Ga-site Mg in ordered Ga0.25Al1.75O3 (space group R-3, rhombohedral) was studied in DFT-HSE06 (remark: further charges may be stable), where its luminescence band width at 300 K for capture of an electron by the defect with charge 0 equals 0.80 eV. Within DFT-r2SCAN, Zn2Ga5Sn (space group Immm) is found to have a real relative permittivity (n² − k²) at 633 nm of -48 and an imaginary dielectric function ε_2(633 nm) of 31. Ca2PbI6 (space group R-3m, rhombohedral) was studied in r²SCAN+rVV10, where its ab-plane effective electron mass equals 0.29 m_0. F on O's site next to a vacancy of O in ZrSiO4 (space group I41/amd) was studied in PBE0, where its binding energy of the complex (positive = bound) for (F_{O}–Vac_{O})^3+ from F_{O}^+ + Vac_{O}^2+ equals 0.33 eV and its binding energy of the complex (positive = bound) for (F_{O}–Vac_{O})^+ from F_{O}^+ + Vac_{O}^0 equals 0.44 eV. LiAsF6 (space group R-3, rhombohedral) was studied in r²SCAN shifted to the HSE06 gap, where its absorption threshold for vertical transitions at α = 1 μm⁻¹ equals 8.74 eV, its calculated absorption threshold measured from the band-gap energy equals 0.36 eV, its absorption threshold for vertical transitions at α = 10 μm⁻¹ equals 8.96 eV, its α at 589 nm (direct transitions only) equals 0.00 per μm and its theoretical maximum power conversion efficiency of a 0.5 μm thick solar cell from direct absorption equals 0.0 %. Within DFT-r2SCAN, Rb2W2O3(O2)4·3H2O (space group P-1, triclinic) is found to have a nearest-neighbour O–H distance of 0.97 Å, a NN O–O separation of 1.48 Å, a nearest-neighbour W–O distance of 1.71 Å and a nearest-neighbour Rb–O distance of 2.83 Å. half-Heusler ScPdBi (space group F-43m, cubic) was studied in RPA@r²SCAN, where its formation energy from the elements equals -0.9 eV/atom. FeNiAl2 (space group Fm-3m, cubic) was studied in DFT-r2SCAN, where its ε″ (interband, 3 eV) equals 8.3 and its ε″ (interband, 5 eV) equals 9.6. CaBiSe3 (space group C2/m, monoclinic) (at the lattice parameters of BaBiSe3) was studied in PET-OMat-S (machine-learned potential) (remark: without LO-TO splitting), where its maximum zone-center phonon frequency (no LO-TO splitting) equals 201 cm⁻¹. Within DFT-r2SCAN, YSb3O9 (space group Cmcm) is found to have an atomic volume of 13 A^3/atom. Within DFT-r2SCAN, K2MgO2 (space group Ibam, orthorhombic) is found to have an average K Bader charge of 0.80 e, an average Mg Bader charge of 1.70 e and an average O Bader charge of -1.65 e. Within optB88-vdW, TiNbAlC (space group P-3m1, trigonal) is found to have a DOS near E_F (about ±0.2 eV) of 0.315 states/eV per atom. Within DFT-r2SCAN, the 99Ru Mössbauer spectrum of V2Ni3Ru3 (space group Pmmm, orthorhombic) is found to have a ⟨δ⟩ relative to Ru metal of 0.09 mm/s. P63/mmc ScAl3C3(10-10) on R3m MoS2(0001) was studied in r²SCAN+rVV10, where its work of interfacial separation equals 0.499 J/m2, its shortest film–substrate distance equals 2.47 Å and its interface dipole potential step ΔV equals -0.670 eV. Ta3ZnN (space group Cmcm) was studied in DFT-r2SCAN, where its net spin moment equals 0.0 Bohr magnetons per atom. Within DFT-r2SCAN, a neutral Ti vacancy defect in TiW6 (space group R-3m, rhombohedral) (supercell size: 28 atoms) is found to have an average outward breathing displacement of the defect's nearest neighbours of -0.045 Å and a maximum change in position of a host atom of 0.059 Å.